First-principles data

Formula; Symmetry; Theory; Formation energy [eV/atom]
orthorhombic C1 La4 Sb1 Sn1; #63; r2SCAN meta-GGA; -0.82
SrZnAsF; P4/nmm; DFT (PBEsol); -1.91
trigonal C1 La1 N2 O2 Y1; #156; HSE06 hybrid DFT; -2.28
monoclinic C18H9Cl2F3N4O; #4; r2SCAN+rVV10; -0.18